Simulation summary

formula & space group & theory & remark & result \\
\hline
VMnRh4Ga2 & P4/mmm & r2SCAN meta-GGA & - & crystallographic density D$_{x}$ 9.97 g/cc \\
cubic Mg$_{32}$Si$_{15}$C & Im$\bar{3}$m & r2SCANh & - & crystallographic density D$_{x}$ 2.03 g/cc; E$_{hull}$ (compound itself excluded from the hull) 35 meV/atom \\
monoclinic cobalt platinum selenide (CoPt$_{2}$Se$_{6}$) & C2/m & r2SCAN+rVV10 & elastically unstable & crystallographic density D$_{x}$ 8.13 g/cc \\
monoclinic BaCe(PO$_{4}$)$_{2}$ & C2/m & r2SCAN+rVV10 & - & crystallographic density D$_{x}$ 4.28 g/cc; E$_{hull}$ (compound itself excluded from the hull) 70 meV/atom; cohesion energy 6.10 eV atom⁻¹ \\